When amorphous 75SiO2·25La2O3 is calculated with r²SCAN+rVV10 (remark: a learned potential made the glass), the density is 4.252 g/cm³, the Young's modulus is 69.821 GPa, the mean coordination of the cations is 5.348, the mean bond length is 2.123 Å and the formation energy is -3.320 eV/atom.
We ran r²SCAN on Pb3Si3C8 (space group R3m, no. 160) and found that its density is 7.291 g/cm³, its mean distance to the nearest neighbour is 1.916 Å, its lattice constant a is 3.315 Å, its lattice constant c is 57.57 Å and its mean distance from the Pb site to its 4 nearest neighbours is 2.198 Å.
We ran r²SCAN on CaZn2P2 (space group P-3m1, no. 164) and found that its density is 4.061 g/cm³, its mean distance to the nearest neighbour is 2.525 Å, its lattice constant a is 4.014 Å, its lattice constant c is 6.822 Å and its mean distance from the P site to its 7 nearest neighbours is 2.655 Å. Measurements on it find a = 4.038, c = 6.836 Å (CaAl2Si2 type, X-ray diffraction).
We ran r²SCAN on Co5NiIn6 (space group Cmmm) and found that its density is 9.497 g/cm³, its mean distance to the nearest neighbour is 2.692 Å, its lattice constant a is 4.407 Å, its lattice constant b is 13.23 Å, its lattice constant c is 6.251 Å and its mean distance from the In site to its 8 nearest neighbours is 2.702 Å.